Simulation summary

Calculations on MgV2B6 (space group P6/mmm) with r²SCAN yield a volume of the unit cell of 73.51 Å³ and a number of atoms in the cell of 9.

With PBE+D3, we obtain for fluorite calcium difluoride a volume of the unit cell of 167.1 Å³, a number of atoms in the cell of 12 and a volume per atom of 13.93 Å³.